Computed values

| Crystal | Symmetry | Theory | Volume [Å³ per atom] |
|---|---|---|---|
| tetragonal Hf4RhAu | P4/mmm | DFT-PBEsol | 19.0 |